Simulation summary

We ran G₀W₀@r2SCAN (with r2SCAN's spin-orbit coupling added) on Rb2Mo3O12Te (No. 146) and found that its computed least direct gap by G0W0 with spin-orbit coupling is 3.69 eV and its computed excess of the least direct gap over the band gap by G0W0 with spin-orbit coupling is 0.00 eV. When ordered Mg0.5Hg0.5SnP2 (No. 82) is calculated with G₀W₀@r2SCAN (with r2SCAN's spin-orbit coupling added), the computed least direct gap by G0W0 with spin-orbit coupling is 1.30 eV and the computed excess of the least direct gap over the band gap by G0W0 with spin-orbit coupling is 0.00 eV. We ran G₀W₀@r2SCAN (with r2SCAN's spin-orbit coupling added) on MgGa2S4 (magnesium gallium sulfide) (No. 166) and found that its computed least direct gap by G0W0 with spin-orbit coupling is 2.99 eV and its computed excess of the least direct gap over the band gap by G0W0 with spin-orbit coupling is 0.00 eV. When CaCdC2O6 (No. 148) is calculated with G₀W₀@r2SCAN (with r2SCAN's spin-orbit coupling added), the computed least direct gap by G0W0 with spin-orbit coupling is 7.58 eV and the computed excess of the least direct gap over the band gap by G0W0 with spin-orbit coupling is 0.88 eV. We ran G₀W₀@r2SCAN (with r2SCAN's spin-orbit coupling added) on AgTaWO6 (silver tantalum tungsten oxide) (No. 46) and found that its computed least direct gap by G0W0 with spin-orbit coupling is 4.49 eV and its computed excess of the least direct gap over the band gap by G0W0 with spin-orbit coupling is 0.41 eV. When Sc3InS6 (scandium indium sulfide) (No. 146) is calculated with G₀W₀@r2SCAN (with r2SCAN's spin-orbit coupling added), the computed least direct gap by G0W0 with spin-orbit coupling is 3.13 eV and the computed excess of the least direct gap over the band gap by G0W0 with spin-orbit coupling is 0.39 eV. We ran G₀W₀@r2SCAN (with r2SCAN's spin-orbit coupling added) on OsSbSe (No. 61) and found that its computed least direct gap by G0W0 with spin-orbit coupling is 1.15 eV and its computed excess of the least direct gap over the band gap by G0W0 with spin-orbit coupling is 0.00 eV. When Cs2Hf2O5 (C2/m) is calculated with G₀W₀@r2SCAN (with r2SCAN's spin-orbit coupling added), the computed least direct gap by G0W0 with spin-orbit coupling is 6.16 eV and the computed excess of the least direct gap over the band gap by G0W0 with spin-orbit coupling is 0.00 eV. When BiAuO2 (bismuth gold oxide) (No. 11) is calculated with G₀W₀@r2SCAN (with r2SCAN's spin-orbit coupling added), the computed least direct gap by G0W0 with spin-orbit coupling is 2.47 eV and the computed excess of the least direct gap over the band gap by G0W0 with spin-orbit coupling is 0.71 eV.